| Crystal | Symmetry | Case | Method | Remark | Result |
|---|---|---|---|---|---|
| Ca2ZnN2 | I4/mmm | antisite Zn on the N sublattice | r2SCAN with HSE06 band edges | further charges may be stable | number of unpaired electrons in the +3 charge state 0.00; number of unpaired electrons in the +1 charge state 0.00; number of unpaired electrons in the 0 charge state 1 |
| La3CuO2S3 | Pnma | Cu monovacancy | r2SCAN with HSE06 band edges | further charges may be stable | number of unpaired electrons in the 0 charge state 1; number of unpaired electrons in the -1 charge state 0.00 |
| molybdenum disulfide | P6_3/mmc | P on the S site | r2SCAN+rVV10 with HSE06 band edges | The perfect crystal gains by a distortion that a defect or a carrier set off in another calculation, so it is probably unstable at 0 K, and these numbers are for the undistorted form | number of unpaired electrons in the 0 charge state 1; number of unpaired electrons in the -1 charge state 0.00 |
| BaSiN2 | Cmce | Si monovacancy | r2SCAN with HSE06 band edges | - | number of unpaired electrons in the +4 charge state 0.00; number of unpaired electrons in the +3 charge state 1; number of unpaired electrons in the +2 charge state 0.00; number of unpaired electrons in the +1 charge state 1; number of unpaired electrons in the 0 charge state 0.00; number of unpaired electrons in the -3 charge state 1 |
| Pb6B10O21 | P-1 | Pb vacancy, site 2i at 0.34 0.14 0.7 | r2SCAN with HSE06 band edges | further charges may be stable | number of unpaired electrons in the -1 charge state 1; number of unpaired electrons in the -2 charge state 0.00 |
| indium antimonate | P2_1/c | O self-interstitial | r2SCAN with HSE06 band edges | further charges may be stable | number of unpaired electrons in the +1 charge state 1; number of unpaired electrons in the 0 charge state 0.00 |
| zirconia | Pca2_1 | C on the Zr site | r2SCAN with HSE06 band edges | further charges may be stable | number of unpaired electrons in the +4 charge state 0.00; number of unpaired electrons in the +3 charge state 1; number of unpaired electrons in the +1 charge state 1; number of unpaired electrons in the 0 charge state 0.00; number of unpaired electrons in the -2 charge state 0.00 |
| Ho2Si4CN6 | P2_1/c | N monovacancy, 4e Wyckoff site, (x, y, z) = (0.26, 0.53, 0.78) | r2SCAN with HSE06 band edges | further charges may be stable | number of unpaired electrons in the +3 charge state 0.00; number of unpaired electrons in the +1 charge state 0.00; number of unpaired electrons in the 0 charge state 1; number of unpaired electrons in the -1 charge state 0.00 |